## Fe8Sc3Y [#160]
r2SCAN results
net moment: 13.87 μB/formula unit

## FePtPd14 [Amm2]
HISS results
net magnetic moment: 9.76 μB per formula unit